Simulation summary

* Am2O2Br [C2/m, No. 12]: r2SCAN theoretical band gap in the semiconducting spin channel 4.24 eV
* CaInP2O8 [C2/m, No. 12]: r2SCAN theoretical band gap in the semiconducting spin channel 5.22 eV
* Na3CmO4 [Fmmm, No. 69]: r2SCAN theoretical band gap in the semiconducting spin channel 3.53 eV
* CsV3Br12 [R3c]: r2SCAN+U+rVV10 theoretical band gap in the semiconducting spin channel 3.65 eV
* Rh3Na2O6 [C2/m, No. 12]: r2SCAN theoretical band gap in the semiconducting spin channel 1.94 eV
* V2Cs5Cl12 [P-1, No. 2]: r2SCAN+U+rVV10 theoretical band gap in the semiconducting spin channel 2.69 eV
* MnCu2Cs3Cl8 [P2_1/m, No. 11]: r2SCAN+U+rVV10 theoretical band gap in the semiconducting spin channel 3.89 eV